Formula  Space group  Functional  Remark  Result
tetragonal Zr3GeO8  I-42m  HSE06  -  volume of the conventional unit cell (24 atoms) 261.4 Å³
Sn2ZnSe3  I4/mmm  rev-vdW-DF2  -  volume of the conventional unit cell (12 atoms) 302.4 Å³
Hg2SnSe4  I-4  r2SCAN+rVV10  -  volume of the conventional unit cell 393.7 Å³; number of formula units Z 2
rhombohedral Ir2Ti3Hf3  R32  HSE06  -  volume of the conventional unit cell (hexagonal axes, 24 atoms) 419.3 Å³
monoclinic C12H14AgN3O3S  Pc  r2SCAN+rVV10  -  volume of the conventional unit cell 637.8 Å³; number of atoms in the cell 68; volume per atom 9.380 Å³
rhombohedral AlInN2  R3m  PBEsol  -  volume of the conventional unit cell (hexagonal axes) 154.2 Å³; number of formula units Z 3
Ti7O13  P-1  r2SCAN  -  volume of the conventional unit cell 420.8 Å³; number of formula units Z 2
tetragonal Au3CuTi4  P4mm  r2SCAN  -  volume of the conventional unit cell 129.4 Å³; number of formula units Z 1; volume per atom 16.17 Å³
trigonal Al3Si4Sb3  P3  r2SCAN+rVV10  -  volume of the conventional unit cell (Z = 8) 2039 Å³
hexagonal Rh3EuB2  P6/mmm  r2SCAN  -  volume of the conventional unit cell (Z = 1) 79.80 Å³
rhombohedral Ge2WCrTe6  R3  PBE+D3(BJ)  -  volume of the conventional unit cell (hexagonal axes, 30 atoms) 787.0 Å³; volume per atom 26.23 Å³
CoCu2  I4/mmm  MACE-MPA-0 (machine-learned potential)  -  volume of the conventional unit cell (Z = 2) 69.74 Å³; volume per atom 11.62 Å³
triclinic ErH6B  P-1  HSE06+D3  -  volume of the conventional unit cell 125.8 Å³; number of formula units Z 2
tetragonal Pd3Co  P4/mmm  PBEsol  -  volume of the conventional unit cell (4 atoms) 55.38 Å³
monoclinic InGaAl8As4Bi6  Pm  PET-MAD-S 1.6 (machine-learned potential)  -  volume of the conventional unit cell 577.1 Å³; number of atoms in the cell 20; volume per atom 28.86 Å³
monoclinic Ga3InPt2Ca2  Cm  r2SCAN  -  volume of the conventional unit cell 319.5 Å³; number of formula units Z 2
CuB2C8N8  C2/m  SevenNet-0+D3(BJ) (machine-learned potential)  -  volume of the conventional unit cell (Z = 2) 555.9 Å³
orthorhombic Pt4CuLa  Cmmm  r2SCAN  -  volume of the conventional unit cell 216.4 Å³; number of formula units Z 2
monoclinic Ir2Ag2O5  P2/m  r2SCAN  -  volume of the conventional unit cell 429.1 Å³; number of formula units Z 4
AlP3O9  Cc  MACE-MPA-0 (machine-learned potential)  -  volume of the conventional unit cell 634.2 Å³; number of atoms in the cell 52
rhombohedral NbYC2  R-3m  PBEsol  -  volume of the conventional unit cell (hexagonal axes, 12 atoms) 154.6 Å³; volume per atom 12.88 Å³
trigonal AlGa3As4  P3m1  RPBE  -  volume of the conventional unit cell 199.9 Å³; number of formula units Z 1
Heusler InNi2Mg  -  r2SCAN  -  volume of the conventional unit cell (16 atoms) 228.6 Å³
monoclinic HgCuAgGeSe4  C2  r2SCAN  -  volume of the conventional unit cell 397.4 Å³; number of atoms in the cell 16
Ga3Al2As4Sb  Cm  r2SCAN  -  volume of the conventional unit cell 479.8 Å³; number of formula units Z 2
V4I5Br3  Cm  r2SCAN+D3(BJ)  not the ground state  volume of the conventional unit cell (24 atoms) 722.0 Å³
cubic AuCaSrP  F-43m  N12  -  volume of the conventional unit cell 379.7 Å³; number of formula units Z 4
tetragonal Pb2STe  P4/mmm  PBE  -  volume of the conventional unit cell 126.5 Å³; number of atoms in the cell 4
rhombohedral scandium(III) fluoride (ScF3)  R-3c  r2SCAN  -  volume of the conventional unit cell (hexagonal axes, Z = 6) 382.3 Å³
tetragonal AlGa4CoTi  P4/mmm  BEEF-vdW  -  volume of the conventional unit cell (7 atoms) 109.1 Å³; volume per atom 15.59 Å³
GaSc3N4  P-43m  PBEsol  -  volume of the conventional unit cell 108.2 Å³; number of formula units Z 1
Pd6NiBi  P4/mmm  LDA  -  volume of the conventional unit cell (Z = 1) 118.2 Å³